Simulation summary

According to r2SCAN, Y3NiB7 (space group Cmcm) has a unscreened plasma energy of free electrons of 2.58 eV, a least unscreened plasma energy over polarisations of 1.84 eV, a lowest plasmon of 17.98 eV, a sunlight absorbed by an opaque piece of 53 %, a daylight through a 10 nm film of 33 % and a width of hyperbolic range of 0.00 eV.

At the r2SCAN level, Zr2TiPd4Sb4 (space group I-42m) shows a rms displacement along one axis at 298 K (Zr) of 0.071 Å, a rms displacement along one axis at 298 K (Ti) of 0.077 Å, a rms displacement along one axis at 298 K (Pd) of 0.078 Å and a rms displacement along one axis at 298 K (Sb) of 0.077 Å.

According to r2SCAN, La3ZnSi3 (space group Imm2) has a shear modulus of 48.7 GPa, a Young's modulus of 119 GPa, a Poisson ratio of 0.23, a density of 5.48 g/cm³, a hydrostatic bulk modulus of 72.4 GPa and a universal anisotropy index of 0.23.

According to r2SCAN, the (211) surface of Zr2Rh (space group I4/mcm) (ending in Rh over Zr) has a work function of 3.93 eV.

According to HSE06, K3YLu2Te6 (space group C2/m) has a bulk modulus of 30 GPa.

According to r2SCAN, TiSnF6 (space group Fm-3m) has a nearest neighbours (Ti–F) of 1.88 Å and a nearest neighbours (Sn–F) of 2.39 Å.

According to r2SCAN, L11 NiCu has a density of 9.33 g/cm³, an energy above competing phases of 39 meV/atom, a cohesive energy of 4.23 eV/atom and a states at Fermi level of 0.58 per eV per atom.

According to HSE06, interstitial aluminum in Ca3Al2As4 (space group C2/c) has a transition level above valence band (+3/+2) of 0.72 eV, a transition level below conduction band (+3/+2) of 1.01 eV, a transition level above valence band (+2/+1) of 0.90 eV, a transition level below conduction band (+2/+1) of 0.83 eV, a transition level above valence band (+1/0) of 1.24 eV and a transition level below conduction band (+1/0) of 0.49 eV.

According to r2SCAN+U shifted to the HSE06 gap, double perovskite Ba2NiMoO6 has an onset of direct absorption at 10 per μm of 4.07 eV, a direct absorption at 589 nm of 0.00 per μm and an efficiency of an ideal solar cell 0.5 μm thick by direct absorption of 0.1 %.

According to r2SCAN+rVV10 shifted to the HSE06 gap, K2Ba3Cu2Sb2S10 (space group C2/m) has a refractive index at long wavelengths of 2.40, an electronic permittivity of 5.76, a refractive index at 589 nm of 2.61, a birefringence at long wavelengths of 0.258, a birefringence at 589 nm of 0.313 and an onset of direct absorption at 1 per μm of 2.33 eV.

At the r2SCAN level, Be5Ge2Si3N10 (100) (space group P-4m2) (remark: may be polar) shows a surface energy of 3.23 J/m2.

According to r2SCAN+rVV10, CaLa2Y3Te6 (space group C2/m) has a states at the Fermi level per eV per atom of its element (Ca 3d) of 0.30, a states at the Fermi level per eV per atom of its element (La 5d) of 0.93, a states at the Fermi level per eV per atom of its element (La 4f) of 0.26, a states at the Fermi level per eV per atom of its element (Y 4d) of 1.03, a states at the Fermi level per eV per atom of its element (Te 5s) of 0.006 and a states at the Fermi level per eV per atom of its element (Te 5p) of 0.071.

According to r2SCAN, Ag2TaNbO6 (space group P4/mmm) has a r2SCAN gap without the coupling of 1.87 eV.

According to r2SCAN+U, KCoCl3 (space group P6_3/mmc) has an electron density of states mass of 18 m_e, an effective density of conduction states at 300 K of 1.9e+21 per cm³, a distance to the next conduction band of its spin of 0.00 eV, a hole mass of 3.0 m_e, a hole density of states mass of 5.1 m_e and an effective density of valence states at 300 K of 2.9e+20 per cm³.

At the r2SCAN level, SrAgGaSn2 (space group I-4m2) shows a colour CIELAB (L*) of 80, a colour CIELAB (a*) of -3, a colour CIELAB (b*) of 1 and a colour CIELAB (C*) of 3.

According to PBEsol, InAl2PAs2 (space group Imm2) (P = 4 GPa) has a longest distance from In to its first shell of neighbours of 2.587 Å and a change in volume of -4.952 %.